Simulation summary

CaAg$_{2}$SiSe$_{2}$S$_{2}$ in #5 / r2SCAN+D3(BJ) / theoretical band-gap energy 0.65 eV
In4NP2As in P3m1 / HSE06 / theoretical band-gap energy 0.00 eV
SrOs$_{2}$O$_{6}$ in #162, (0001) in-plane biaxial strain of +1% / r2SCAN / theoretical band-gap energy 0.00 eV
CaIn2SiO6 in Cc, at 6 GPa / HSE06 / theoretical band-gap energy 3.90 eV